Calculated properties

Calculations on Ti8CoZn3 in P4/mmm with DFT (PBEsol) yield a volume of the unit cell of 182.0 Å³ and a number of atoms in the cell of 12.

With SevenNet-0 (machine-learned potential), we obtain for Sc4N3 in I4/mmm, No. 139 a cell volume of 185.5 Å³ and a number of formula units Z of 2.

Calculations on Al2GaPAs2 in Immm, No. 71 with DFT (r2SCAN) yield a cell volume of 213.0 Å³, a number of formula units Z of 2 and a volume per atom of 17.75 Å³.

With PET-MAD-S 1.6 (machine-learned potential), we obtain for PbSi6C3Ge4 in R3m a unit cell volume (hexagonal axes, Z = 3) of 736.9 Å³.

Calculations on TiMo2 in I4/mmm with EAM (force field) yield a unit cell volume (6 atoms) of 96.47 Å³.

Calculations on K7Ni3O6 in P4/mmm with DFT (r2SCAN) yield a conventional cell volume (16 atoms) of 338.9 Å³.

Calculations on AgRb2AsF6 in Fm-3m, No. 225 with DFT (PBEsol) yield a conventional cell volume (40 atoms) of 692.6 Å³ and a volume per atom of 17.31 Å³.

With PET-OMat-S (machine-learned potential), we obtain for Ge2SiC in P-4m2, No. 115 a unit-cell volume of 67.11 Å³ and a number of atoms in the cell of 4.